Calculated properties

Ca4GeP4 (P42/nmc), Ge-on-Ca antisite defect by r2SCAN with HSE06 band edges (remark: further charges may be stable) → transition level ε(+2/0) measured from the VBM 0.45 eV, transition level ε(+2/0) measured down from the CBM 0.35 eV
CaPtF (R-3m) by PET-MAD-S 1.6 (machine-learned potential) → min. optical phonon freq. at Γ (imag. as negative) 68.58 cm-1
LuNbO3 (Ima2), gap: HSE06, wavelength: 589, thickness: 500 by r2SCAN with spin-orbit coupling, by independent particles and with the shift to HSE06's gap, at long wavelengths → long-wavelength refractive index (IPA + SOC) 2.59, Δn(ω→0) (IPA+SOC) 0.669
MnRh2 (Pnma) by DFT-r2SCAN → net magnetic moment μ 0.00 μB/atom
Nb2RhPt (I4/mmm) by DFT-r2SCAN → elastic tensor component C11 308 GPa, elastic tensor component C12 244 GPa, elastic tensor component C13 166 GPa, elastic tensor component C33 429 GPa, elastic tensor component C44 134 GPa, elastic tensor component C66 155 GPa
La4AgZn2Al (R-3m) by DFT-r2SCAN → shortest La–Zn bond length 3.22 angstrom, shortest La–Ag bond length 3.28 angstrom, shortest La–Al bond length 3.28 angstrom
Tl6SI4 (P4/mnc) by r2SCAN and r2SCAN+rVV10 → ε∞ 6.66, lattice contribution to the static dielectric constant 11.0, optical refractive index 2.58, double refraction 0.080, normal-incidence reflectance below the band gap 0.195, electronic part of the polarisability (αel) 62.6 Å³ per formula unit
wurtzite cadmium(II) oxide, +1.5% biaxial strain in the (10-10) plane by vdW-DF3-opt2 → min. optical phonon freq. at Γ (imag. as negative) 50.07 cm-1
amorphous Hf–Si–O (16.7 at.% Hf, 16.7 at.% Si and 66.7 at.% O), substitutional S impurity at the O site, mean over sites by DFT-HSE06 (remark: this method failed its lab check; a learned potential made the glass) → Anderson effective correlation energy U for the +1 charge state -1.19 eV, Anderson effective correlation energy U for the 0 charge state 4.28 eV
Ir3Ga7 (Im-3m) by DFT-r2SCAN → shear modulus 44.3 GPa, modulus of elasticity 120 GPa, Poisson's coefficient ν 0.35, mass density 10.5 g/cm3, modulus of hydrostatic compression 133 GPa, universal elastic anisotropy index 0.20
Fe2AlGe2 (P-4c2) by DFT-r2SCAN → mass density 6.58 g/cm3, energy above the convex hull of competing phases 238 meV/atom, crystal binding energy relative to isolated atoms 4.03 eV per atom, D(EF) 0.46 per eV per atom
β-indium monoselenide, temperature: 300 by Boltzmann equation in the hybrid HSE06+D3 → direction-averaged lattice thermal conductivity κ_lat at room temperature from the HSE06 phonon BTE 8.12 W/m·K, HSE06 Boltzmann-transport lattice thermal conductivity κl along the poorest-conducting direction at room temperature 2.11 W/m·K, highest-to-lowest directional ratio of lattice thermal conductivity κl at room temperature obtained by solving the BTE with HSE06 5.26, HSE06 mean relative line width of the phonon modes at room temperature from the Peierls-Boltzmann equation 0.87 %, proportion of lattice thermal conductivity due to interband phonon tunnelling at room temperature (Boltzmann transport, HSE06) 0.50 % [measured: InSe (γ, R3m): thermal conductivity 0.76 W/(m K) (along c)]